Calculated properties

Within SevenNet-l3i5 (machine-learned potential), AlPdCaSi2 (#119) (+3.6% biaxial strain parallel to (100), zero out-of-plane strain) is found to have a frequency of the lowest Γ-point optical mode (negative values denote imaginary frequencies) of -54.76 cm-1. Within hybrid DFT (HSE06), In2GaAlP4 (Pm) is found to have a frequency of the lowest Γ-point optical mode (negative values denote imaginary frequencies) of 59.15 cm-1. ordered PtSe1.2Te0.8 (#156) was studied in r2SCAN+D3(BJ), where its frequency of the lowest Γ-point optical mode (negative values denote imaginary frequencies) equals 22.02 cm-1. Within SevenNet-0 (machine-learned potential), WFe3Si2 (P4/mmm) (+1.5% uniaxial strain along [100], other dimensions held) is found to have a frequency of the lowest Γ-point optical mode (negative values denote imaginary frequencies) of 94.47 cm-1. Within hybrid DFT (HSE06), InPt2TiSr (#119) is found to have a frequency of the lowest Γ-point optical mode (negative values denote imaginary frequencies) of 66.84 cm-1. Al3Ag4 (#71) (+2% equibiaxial strain in (001)) was studied in PET-MAD-S 1.6 (machine-learned potential), where its frequency of the lowest Γ-point optical mode (negative values denote imaginary frequencies) equals 38.82 cm-1. Within DFT-PBEsol, Sn2SSeTe2 (C2) is found to have a frequency of the lowest Γ-point optical mode (negative values denote imaginary frequencies) of 53.80 cm-1. scheelite VScO4 (+1.5% equibiaxial strain in (001)) was studied in DFT (r2SCAN), where its frequency of the lowest Γ-point optical mode (negative values denote imaginary frequencies) equals 185.0 cm-1, its one-third of the trace of the high-frequency dielectric tensor equals 5.533, its n_avg (long-wavelength limit, mean over directions) equals 2.352 and its refractive index difference n_e − n_o equals -0.158. Ag2RbF3 (#71) was studied in DFT (LDA), where its frequency of the lowest Γ-point optical mode (negative values denote imaginary frequencies) equals 19.28 cm-1. Pt8Mo (#139) was studied in PET-OMat-S (machine-learned potential), where its frequency of the lowest Γ-point optical mode (negative values denote imaginary frequencies) equals 85.97 cm-1. Within DFT (r2SCAN), ordered In0.2Ga0.8As (#160) is found to have a frequency of the lowest Γ-point optical mode (negative values denote imaginary frequencies) of 39.43 cm-1. ordered Sn0.25Si0.125Ge0.625 (#8) was studied in GFN1-xTB (tight binding), where its frequency of the lowest Γ-point optical mode (negative values denote imaginary frequencies) equals 33.11 cm-1.